Calculations on triclinic Al16Li16Se39Zn8 (space group P1, no. 1) with r2SCAN+rVV10 yield an energy above competing phases of 38 meV/atom.
With r2SCAN+rVV10, we obtain for monoclinic AuRbS3 (space group C2/c, no. 15) (remark: with spin-orbit coupling) an energy above competing phases of 46 meV/atom.
Calculations on orthorhombic O5Sr2Y2 (space group Pbam, no. 55) with r2SCAN meta-GGA yield an energy above competing phases of 48 meV/atom and a cohesive energy of 6.33 eV/atom.
With r2SCAN+rVV10, we obtain for orthorhombic HfS4Sn2 (space group Pnma, no. 62) an energy above competing phases of 59 meV/atom and a cohesive energy of 4.73 eV/atom.